Computed values

formula; space group; system; theory; remark; result
orthorhombic calcium peroxide (CaO2); Pna21, No. 33; -; r2SCAN; signs depend on the cell's orientation; "piezoelectric stress coefficient e15 -0.02 C/m2; piezoelectric stress coefficient e24 -0.12 C/m2; piezoelectric stress coefficient e31 -0.04 C/m2; piezoelectric stress coefficient e32 -0.03 C/m2; piezoelectric stress coefficient e33 -0.29 C/m2"
Mn3NPd antiperovskite; -; (1 1 0) surface, a half layer of Mn termination above MnPdN; r2SCAN; -; work function Φ 4.16 eV
trigonal LaNbO6Si; P-31c, No. 163; -; HSE06; -; "calculated smallest direct gap 4.801 eV; orientationally averaged effective hole mass (harmonic average) 1.113 m₀; G_VRH 67.07 GPa; Hill Young's modulus E_H 177.6 GPa; C11 320.8 GPa; C12 152.2 GPa"
ScCo4P2; P42/mnm; -; r2SCAN; -; bulk resistivity times mean free path along the axis where the product is largest 32.3 ×10⁻¹⁶ Ω m²
monoclinic Ba11FH24KO3OsRu3; Pm, No. 6; -; r2SCAN; -; "ρ 5.53 g cm⁻³; energy above the convex hull of competing phases 39 meV/atom"
monoclinic AlB4BiGa2O12; C2, No. 5; -; r2SCAN; -; "maximum thickness-shear electromechanical coupling coefficient k² 3.1 %; maximum effective transverse piezoelectric stress constant of a clamped thin film 0.79 C/m2; maximum energy harvesting figure of merit 5.8 GPa"
CaCr2Al20; Fd-3m; -; r2SCAN; -; "max. phonon frequency 417 cm⁻¹; average phonon wavenumber 238 cm⁻¹; Debye temperature θ_D from the average phonon frequency 456 K; largest phonon DOS gap 10 cm⁻¹; E_ZPE 44.2 meV/atom; specific heat at constant volume at 298 K 0.745 J g⁻¹ K⁻¹"
triclinic BrDyO4W; P-1, No. 2; -; r2SCAN; -; formation energy from the elements -2.76 eV/atom